DFT results

Compound & Space group & Theory & Result \\
\hline
La4PSbBi2 & P2/m & HSE06 hybrid DFT & volume of the unit cell 269.6 Å³; number of formula units Z 1 \\
Ga1 In1 Se3 & R3m, rhombohedral & SevenNet-l3i5+D3(BJ) (machine-learned potential) & unit-cell volume (hexagonal axes) 382.1 Å³; number of formula units Z 3 \\
CSi5 & C2/m & DFT-LDA & cell volume 383.8 Å³; number of atoms in the cell 24; volume per atom 15.99 Å³ \\
Bi1 Li1 O6 W1 & Imma, orthorhombic & DFT (PBEsol) & unit cell volume 570.9 Å³; number of atoms in the cell 36 \\
Hg5 S3 Se2 & R3m, rhombohedral & Stillinger-Weber (force field) & cell volume V (hexagonal axes) 788.0 Å³; number of formula units Z 3 \\
Hf2 S1 Se5 Zr1 & Cm, monoclinic & SevenNet-0+D3(BJ) (machine-learned potential) & unit cell volume 428.0 Å³; number of atoms in the cell 18; volume per atom 23.78 Å³ \\
B2Te3 & R-3c & vdW-DF & volume of the unit cell (hexagonal axes, 30 atoms) 939.9 Å³ \\
CdHg3STe3 & Pmm2 & Stillinger-Weber (force field) & volume of the conventional unit cell (8 atoms) 250.6 Å³ \\